- Ba2Ag2Zn4GaPb (space group C2): SOGGA unit cell volume 455.3 Å³, number of formula units Z 2
- AlN (space group Fm-3m): r²SCAN cell volume V (8 atoms) 65.64 Å³
- Al5SbAs4 (space group #82): r2SCAN+rVV10 volume of the conventional unit cell 477.8 Å³, number of atoms in the cell 20
- RuIn3 (space group P42/mnm): GGA-PBEsol unit-cell volume 352.8 Å³, number of atoms in the cell 16
- LiYS2 (space group #122): r2SCAN+rVV10 volume of the unit cell (16 atoms) 402.1 Å³, volume per atom 25.13 Å³
- SrPdSb (space group #62): r²SCAN cell volume V 298.8 Å³, number of atoms in the cell 12, volume per atom 24.90 Å³
- AlB3N3As (space group #160): GGA-PBEsol volume of the conventional unit cell (hexagonal axes) 212.0 Å³, number of formula units Z 3, volume per atom 8.835 Å³
- 2H-Au: mBEEF volume of the conventional unit cell 34.03 Å³, number of atoms in the cell 2
- YbAg2Si2 (space group #69): r²SCAN cell volume V (20 atoms) 370.3 Å³, volume per atom 18.52 Å³
- BeP (space group C2/m): GGA-PBEsol cell volume 94.86 Å³, number of atoms in the cell 8, volume per atom 11.86 Å³
- V2WSi6 (space group #21): r²SCAN unit cell volume 230.6 Å³, number of formula units Z 2, volume per atom 12.81 Å³
- AgZn2GaO4 (space group #121): GGA-PBEsol unit cell volume (16 atoms) 200.5 Å³, volume per atom 12.53 Å³